Calculated properties

crystal & space group & functional & result \\
\hline
Au$_{3}$MgSc & No. 107 & r2SCAN & volume of the unit cell (Z = 2) 181.9 Å³ \\
Li12Mg4Pd5Ge5Te3 & R3m & r2SCAN+rVV10 & volume of the unit cell (hexagonal axes, Z = 3) 1469 Å³ \\